DFT results

HgZnSnSe2S2 (C2); PBEsol; volume of the unit cell 352.7 Å³; number of atoms in the cell 14
D022 TaAl3 (I4/mmm); PET-OMat-S (machine-learned potential); volume of the unit cell 128.0 Å³; number of formula units Z 2